| crystal | space group | functional | result |
|---|---|---|---|
| orthorhombic In6SnSr | Cmmm, orthorhombic | r2SCAN meta-GGA | mean Bader basin volume (Sr) 19.6 Å³; mean Bader basin volume (In) 28.5 Å³; mean Bader basin volume (Sn) 30.7 Å³ |
| Zr2Ni3Pt3 | Pmmm | r2SCAN meta-GGA | mean Bader basin volume (Zr) 11.7 Å³; mean Bader basin volume (Ni) 12.5 Å³; mean Bader basin volume (Pt) 18.8 Å³ |
| triclinic Ag2Cl6IRb | P1, triclinic | r²SCAN+rVV10 | mean Bader basin volume (Rb) 27.7 Å³; mean Bader basin volume (Ag) 21.7 Å³; mean Bader basin volume (I) 28.4 Å³; mean Bader basin volume (Cl) 29.1 Å³ |
| orthorhombic CrMoNiRh | Pmmm, orthorhombic | r2SCAN meta-GGA | mean Bader basin volume (Mo) 14.0 Å³; mean Bader basin volume (Cr) 10.2 Å³; mean Bader basin volume (Ni) 12.0 Å³; mean Bader basin volume (Rh) 16.1 Å³ |
| monoclinic Br8Mg3Rb2 | C2/m, monoclinic | r²SCAN+rVV10 | mean Bader basin volume (Rb) 28.4 Å³; mean Bader basin volume (Mg) 6.0 Å³; mean Bader basin volume (Br) 39.9 Å³ |
| monoclinic CaCl6K2Pb | P21/c, monoclinic | r²SCAN+rVV10 | mean Bader basin volume (K) 21.5 Å³; mean Bader basin volume (Ca) 13.0 Å³; mean Bader basin volume (Pb) 23.8 Å³; mean Bader basin volume (Cl) 35.4 Å³ |
| orthorhombic CoCr2Ni | Pmmm, orthorhombic | r2SCAN meta-GGA | mean Bader basin volume (Cr) 10.4 Å³; mean Bader basin volume (Co) 12.4 Å³; mean Bader basin volume (Ni) 12.6 Å³ |
| BaYInO4 | P21/c | r2SCAN meta-GGA | mean Bader basin volume (Ba) 23.7 Å³; mean Bader basin volume (Y) 13.0 Å³; mean Bader basin volume (In) 11.4 Å³; mean Bader basin volume (O) 14.8 Å³ |